1. Sc6Pd5Sn in Cmmm, 119Sn Mössbauer spectrum: DFT (r2SCAN) δ(Sn) relative to CaSnO3 or SnO2 1.85 mm/s, nuclear quadrupole splitting of Sn -0.16 mm/s, EFG Vzz (Sn) 1.92 ×10²¹ V/m², quadrupole asymmetry parameter for tin 0.03
2. RbYSnS3 in Pnma, 119Sn Mössbauer spectrum: r2SCAN+rVV10 δ(Sn) relative to CaSnO3 or SnO2 2.75 mm/s, nuclear quadrupole splitting of Sn 1.18 mm/s, EFG Vzz (Sn) -14.2 ×10²¹ V/m², quadrupole asymmetry parameter for tin 0.05
3. Rb2PaSnTe4 in P2/m, 119Sn Mössbauer spectrum: r2SCAN+rVV10 δ(Sn) relative to CaSnO3 or SnO2 3.70 mm/s, nuclear quadrupole splitting of Sn -0.24 mm/s, EFG Vzz (Sn) 2.95 ×10²¹ V/m², quadrupole asymmetry parameter for tin 0.07
4. Pt9AgSn2 in P4/mmm, 119Sn Mössbauer spectrum: DFT (r2SCAN) δ(Sn) relative to CaSnO3 or SnO2 1.36 mm/s, nuclear quadrupole splitting of Sn 0.07 mm/s, EFG Vzz (Sn) -0.82 ×10²¹ V/m², quadrupole asymmetry parameter for tin 0.00